Simulation summary

VMnS3 (R-3) by DFT-r2SCAN -> G-modulus 34 GPa, Young's modulus of elasticity 92 GPa
BaAg2SiSe4 (I222) by r2SCAN+rVV10 and r2SCAN (remark: signs depend on the cell's orientation) -> e14 component of the piezoelectric stress tensor -0.01 C/m2, e25 component of the piezoelectric stress tensor 0.14 C/m2, e36 component of the piezoelectric stress tensor 0.03 C/m2
zinc-blende InP (F-43m), S on P's site next to Si on In's site by DFT-HSE06 -> Eb for p-type limit, EF = Ev (energy released on pairing) -0.62 eV, Eb for EF = Ev + Eg/2 (energy released on pairing) -0.62 eV, Eb for n-type limit, EF = Ec (energy released on pairing) -0.60 eV, Eb for neutral pair from neutral constituents (energy released on pairing) -0.60 eV
Ni0.125Mg0.875TiO3 (R-3), statistically disordered mixed crystal by r2SCAN+U -> mixing energy -0.6 meV per atom, Ω (regular solution model) -0.026 eV per shared site, density 4.04 g/cm³, relative excess volume V^E/V_Vegard 0.0 %
orthorhombic PbCsBr3 by r2SCAN+rVV10 -> one-dimensional rms displacement of Cs atoms at 298 K 0.163 Å, one-dimensional rms displacement of Pb atoms at 298 K 0.149 Å, one-dimensional rms displacement of Br atoms at 298 K 0.162 Å
RhF3 (Pnma) by DFT-r2SCAN -> E_hull 16 meV per atom, cohesive energy of the solid 3.81 eV per atom, density 5.49 g/cm³
CuMnPtO6 (C2/c) by r2SCAN+U -> magnitude of the Cu spin magnetic moment with spin-orbit coupling 0.80 μB, magnitude of the Mn spin magnetic moment with spin-orbit coupling 2.60 μB, magnitude of the Pt spin magnetic moment with spin-orbit coupling 0.33 μB, net spin moment μS from a spin-orbit calculation 0.18 μB per formula unit
CrMnTe4 (P2/m) by DFT-HSE06 -> computed energy gap 0.00 eV
SrP3 (C2/m) by DFT-r2SCAN -> electron band mass 0.42 m_0
cubic NiO by r2SCAN+U -> high-frequency edge of the phonon DOS 577 1/cm, maximum longitudinal phonon frequency at the Gamma point 577 1/cm, phonon band center 325 1/cm, Debye temperature from the mean lattice vibrational frequency 624 K, maximum phonon gap 10 1/cm, ZPE 60.5 meV per atom; vs experimental value: zone-centre LO phonon = 580 cm⁻¹, Debye temperature = 578 K (NaCl type, from elastic constants)
SnCl4 (C2/c), external pressure of 3 GPa by r2SCAN+D3(BJ) -> mean atomic volume 25.0 Å³/atom
Ag3YCl6 (R-3) by r2SCAN+rVV10 -> dNN(Ag–Cl) 2.63 Å, dNN(Y–Cl) 2.64 Å
Hf3GeC (Cmcm), on the lattice of Hf3SiC by MACE-MPA-0 (machine-learned potential) (remark: without LO-TO splitting) -> top zone-centre optical mode 519 1/cm
PdPt4Ru (P4/mmm) by DFT-PBEsol -> B0 282 GPa
PbTaP (P4/nmm) by PET-MAD-S 1.6 (machine-learned potential) -> lowest zone-center optical phonon frequency (negative if imaginary) -39.26 1/cm
2D heterostructure BiTeCl/WSe2 by HSE06 with r2SCAN's spin-orbit shift (remark: unreliable, as it has next to no gap) -> computed band gap of WSe2 1.72 eV
Fm-3m LaSe(100) on Fm-3m ZrO2(111) by r2SCAN+rVV10 with HSE06 band edges (remark: this method failed a lab check: a barrier's change between two metals on one substrate) -> Ec − EF at the interface 0.23 eV, EF − Ev at the interface 4.77 eV
PrNiGe2 (Cmcm) by DFT-r2SCAN -> interband part of Im ε(ω) at a photon energy of 3 eV 13, interband part of Im ε(ω) at a photon energy of 5 eV 11
K2B12F12·2H2O (P21/c) by DFT-HSE06 -> computed energy gap 4.00 eV
YGaGe (P3m1) by DFT-r2SCAN -> E_form -0.73 eV per atom
Zr2Rh5As (Pbam) by DFT-r2SCAN -> E_form -0.88 eV per atom
FeCaN (P42/mmc) by DFT-PBEsol -> maximum local magnetic moment 1.79 μB, spontaneous magnetization 0.00 T, spin polarization ratio at the Fermi energy (absolute value) 0.00 %, energetic preference for ferromagnetism over the lowest-lying alternative ordering -166 meV per magnetic atom
HgP2 (P21/c) by r2SCAN shifted to the HSE06 gap -> nc(589 nm) 3.31, RI at 589 nm (along b) 3.81, refractive index n at 589 nm for polarisation normal to (100) 4.04
cubic HfB12(111) on a hexagonal BaAgP(0001) substrate by r2SCAN+rVV10 -> shortest distance across the interface 2.98 Å
In0.125Ga0.875P0.75Sb0.25/AlAs, (001) orientation, at the in-plane lattice constant of AlAs by HSE06 + SOC -> band offset CBM(AlAs) − CBM(In0.125Ga0.875P0.75Sb0.25) -0.191 eV, band offset VBM(In0.125Ga0.875P0.75Sb0.25) − VBM(AlAs) 0.703 eV, computed band gap of In0.125Ga0.875P0.75Sb0.25 1.48 eV, computed band gap of AlAs 1.99 eV
ordered Sn0.5Si0.5S0.5Se1.5 (P3m1) by SCAN -> electron band mass 0.37 m_0
CSi4 (Imm2), +4.5% biaxial strain in the (001) plane, other dimensions held by DFT-PBEsol -> strain energy Es 49.66 meV per atom, average in-plane stress (σxx + σyy)/2 (tensile > 0) 10.55 GPa
SrMo2O16P4 (P21/c), calculated at 300 K by r2SCAN+U -> third- to second-order force ratio F3/F2 in percent at classical thermal displacements 13, 4ph percentage of the scattering rate of heat-carrying modes 26, off-diagonal contribution to lattice thermal conductivity in percent 26
cubic CdSe(110)/cubic Y3Al5O12(110) stack by r2SCAN+rVV10 with HSE06 band edges -> band offset VBM(CdSe) − VBM(Y3Al5O12) 1.94 eV, band offset CBM(CdSe) − CBM(Y3Al5O12) -2.92 eV
Fe3Se4S2 (Pm) by DFT-r2SCAN -> E_hull 47 meV per atom, cohesive energy of the solid 3.68 eV per atom, density 6.52 g/cm³
La2AsO2 (I4/mmm) by SevenNet-l3i5 (machine-learned potential) -> E_form -2.71 eV per atom
BeZn2STe2 (P63mc), +3% biaxial strain in the (11-20) plane by PET-OMAD-S (machine-learned potential) -> lowest zone-center optical phonon frequency (negative if imaginary) 29.76 1/cm